Simulation summary

| compound | symmetry | method | remark | result |
|---|---|---|---|---|
| tetragonal CuSn2O3 | P4mm | r2SCAN+D3(BJ) | - | cell volume V (Z = 2) 191.2 Å³ |
| monoclinic Ag16Cd7Ge8TaTe8Se24 | Cm | r2SCAN+rVV10 | - | unit cell volume (128 atoms) 3498 Å³ |
| Na15Ba12PdAs16 | Cm | r2SCAN+rVV10 | - | unit-cell volume (Z = 2) 2405 Å³ |
| triclinic Ti3SiO6 | P-1 | r2SCAN+U | - | unit-cell volume 217.8 Å³; number of atoms in the cell 20 |
| cubic TaAlCo4 | F-43m | MACE-MPA-0 (machine-learned potential) | - | volume of the conventional unit cell (Z = 4) 291.3 Å³; volume per atom 12.14 Å³ |
| tetragonal BaSrO2 | P4/mmm | PBE+D3(BJ) | - | unit cell volume (4 atoms) 77.85 Å³; volume per atom 19.46 Å³ |
| rutile TiO2 | - | rigid-ion Morse (force field) | - | cell volume 62.80 Å³; number of formula units Z 2; volume per atom 10.47 Å³ |
| orthorhombic UMoB4 | Cmmm | LDA | doubtful | unit cell volume 240.6 Å³; number of atoms in the cell 24 |
| orthorhombic BaPbZrHfO6 | Pmm2 | PBE | - | cell volume (10 atoms) 148.9 Å³; volume per atom 14.89 Å³ |
| monoclinic FePt3Ni3 | Cm | EAM (force field) | - | unit cell volume 176.7 Å³; number of formula units Z 2 |
| cubic Ta3NbCo4Ge4 | P-43m | HSE12 | - | volume of the unit cell 178.6 Å³; number of formula units Z 1; volume per atom 14.88 Å³ |
| BeZnGeTe4 | I-4 | r2SCAN0 | - | conventional cell volume 397.9 Å³; number of formula units Z 2 |
| rhombohedral V5Cr3 | R32 | PBEsol | - | volume of the conventional unit cell (hexagonal axes) 298.7 Å³; number of atoms in the cell 24 |
| Au3Cd | Fm-3m | PET-OMAD-S (machine-learned potential) | - | unit-cell volume 280.5 Å³; number of atoms in the cell 16 |
| orthorhombic Ga5AlN6 | Pmm2 | PET-OMat-S (machine-learned potential) | - | unit cell volume (12 atoms) 138.8 Å³ |
| Hf2Bi | I4/mmm | HSE06 | - | unit cell volume 280.8 Å³; number of atoms in the cell 12 |
| SnCSi6 | Pm | PET-OMat-S (machine-learned potential) | - | cell volume (8 atoms) 150.4 Å³; volume per atom 18.80 Å³ |
| rhombohedral MgHgF6 | R-3 | r2SCAN | - | unit cell volume (hexagonal axes) 313.0 Å³; number of formula units Z 3; volume per atom 13.04 Å³ |
| cubic TiAgAl2 | Fm-3m | N12 | - | cell volume V 259.7 Å³; number of atoms in the cell 16; volume per atom 16.23 Å³ |
| cubic MgCd3S4 | P-43m | r2SCAN | - | conventional cell volume 197.4 Å³; number of atoms in the cell 8 |
| LiBeBN2 | Cmme | r2SCAN | - | volume of the unit cell (Z = 4) 197.6 Å³ |
| monoclinic Ca2BiMnO6 | C2/m | r2SCAN+U | - | conventional cell volume 252.2 Å³; number of atoms in the cell 20 |
| monoclinic In2B2PSbAs2 | Pm | WC | - | unit cell volume (Z = 1) 167.7 Å³ |
| rhombohedral Sc2PbSb | R-3m | MACE-MPA-0 (machine-learned potential) | - | unit cell volume (hexagonal axes, 12 atoms) 312.3 Å³; volume per atom 26.03 Å³ |
| Cu | - | PBEsol | - | volume of the conventional unit cell 45.41 Å³; number of atoms in the cell 4; volume per atom 11.35 Å³ |
| orthorhombic Au2SO4 | Fddd | PBE+D3(BJ) | - | volume of the conventional unit cell 934.4 Å³; number of formula units Z 8 |
| SrSO4 | I-42m | r2SCAN | - | unit cell volume (Z = 2) 171.4 Å³; volume per atom 14.28 Å³ |
| rhombohedral WV2C2 | R-3m | SevenNet-0 (machine-learned potential) | - | volume of the unit cell (hexagonal axes, 15 atoms) 163.3 Å³ |
| tetragonal La2PdPtGa4Al8 | I4/mmm | PBEsol | - | volume of the conventional unit cell (32 atoms) 594.8 Å³; volume per atom 18.59 Å³ |
| monoclinic Sr3YPd4 | Cm | PBEsol | doubtful: it relaxed to a cell whose proportions differ from the given one's by over 8% | unit cell volume 397.7 Å³; number of atoms in the cell 16 |
| hexagonal Hf6FeSe2 | P-62m | SCAN+rVV10 | - | cell volume V 162.9 Å³; number of formula units Z 1 |
| orthorhombic SrAg2ZrSe4 | Cmm2 | r2SCAN | doubtful: it relaxed to a cell whose proportions differ from the given one's by over 8% | conventional cell volume 399.8 Å³; number of formula units Z 2; volume per atom 24.99 Å³ |